DFT results

Compound & Symmetry & System & Method & Remark & Result \\
\hline
CdBaSbI & R$\bar{3}$m, No. 166 & - & r2SCAN+rVV10 & - & energy above hull 51 meV/atom; cohesive energy 3.11 eV/atom; density 5.36 g/cm³; formation energy with spin-orbit coupling -1.155 eV/atom \\
Ga(SO4)F & C2/c & - & r²SCAN & - & energy above hull 0.0 meV/atom; cohesive energy 4.44 eV/atom; density 3.91 g/cm³ \\
Ga$_{2}$ZrMg & P4/mmm, No. 123 & - & r²SCAN & - & density 5.93 g/cm³; energy above competing phases 8 meV/atom; cohesive energy 3.75 eV/atom; states at Fermi level 0.27 per eV per atom \\
Cu$_{2}$HgFrS$_{2}$ & C2/m, No. 12 & - & r²SCAN & - & density of states within about 0.2 eV of the Fermi level 0.548 states/eV per atom \\
SnGa$_{2}$MgO$_{6}$ & R3, No. 146 & - & WC & - & calculated band gap 2.13 eV \\
GaPd$_{2}$Sc$_{2}$ (001) & Immm, No. 71 & 11.5 Å film & GGA-PBEsol & - & work function 2.82 eV \\
WIr4Bi & I4/mmm & - & r²SCAN & - & volume 18.1 Å³ per atom \\
In$_{3}$Te$_{2}$Se$_{2}$ (001) & C2/m, No. 12 & - & r2SCAN+rVV10 & - & work function 4.69 eV \\
MnLiK$_{2}$P$_{2}$ & Ibam, No. 72 & - & r²SCAN & - & formation energy -0.64 eV per atom \\
pyrochlore Ti$_{2}$Ce$_{2}$O$_{7}$ & - & - & r2SCAN+U & - & electron density of states mass 1.6 m_e; effective density of conduction states at 300 K 5.1e+19 per cm³; distance to the next conduction band of its spin 0.00 eV; distance to the conduction bottom of the other spin 0.01 eV; hole mass 44 m_e; hole density of states mass 14 m_e \\
Ga$_{4}$NAs$_{3}$ & Amm2, No. 38 & on the lattice of Al4NAs3 & GGA-PBEsol & - & density of states within about 0.2 eV of the Fermi level 0.137 states/eV per atom \\
PdTa & P4/nmm, No. 129 & - & r²SCAN & - & mean phonon frequency (Ta) 133 cm-1; mean phonon frequency (Pd) 142 cm-1 \\
Mg$_{2}$CsP$_{3}$O$_{10}$ & Pbcn, No. 60 & - & r²SCAN & - & quadrupole coupling size (Mg) 5.23 MHz; highest NQR line (Mg) 1.55 MHz \\
WTa$_{6}$Ti$_{2}$ & P$\bar{3}$m1, No. 164 & - & r²SCAN & - & unscreened plasma energy of free electrons 4.46 eV; least unscreened plasma energy over polarisations 4.39 eV; lowest plasmon 21.10 eV; plasmonic quality −ε1/ε2 at 633 nm 0.42; sunlight absorbed by an opaque piece 34 %; daylight through a 10 nm film 36 % \\
Cs2NbAtBr5 & Fmm2 & - & r2SCAN+rVV10 & - & quadrupole coupling size (Nb) 85.0 MHz; highest NQR line (Nb) 14.2 MHz; field gradient Vzz (At) 67.0 ×10²¹ V/m²; field gradient's asymmetry (At) 0.30 \\
LaScGe & I4/mmm & - & r²SCAN & without LO-TO splitting & highest zone-center phonon frequency 244 cm⁻¹ \\